Computed values

triclinic C₁₈H₁₆N₄O₂ (space group P1̄, no. 2) was studied in rVV10 (remark: doubtful), where its hole effective mass (harmonic mean over directions) equals 4.213 m_0.

rhombohedral ScCuS₂ (space group R3̄m, no. 166) was studied in DFT-PBEsol, where its hole effective mass (harmonic mean over directions) equals 0.441 m_0, its elastic modulus C11 equals 84.60 GPa, its elastic modulus C12 equals 33.80 GPa, its elastic modulus C13 equals 58.95 GPa and its elastic modulus C33 equals 239.2 GPa.